Simulation summary

formula; space group; system; method; E_f (BEEF-vdW) [eV per atom]; BEEF-vdW ensemble standard deviation of the formation energy [eV per atom]; ensemble spread of the energy of decomposition into competing phases [meV atom⁻¹]; fraction of the ensemble in which it is lower in energy than the mixture of competing phases [%]
ThB2O5; P3121; compare: mixture; BEEF-vdW; -2.945; 0.272; 5; 100